First-principles data

With DFT-r2SCAN, we obtain for GaNiV6 [Pm-3] a net magnetic moment of 2.86 μB per formula unit.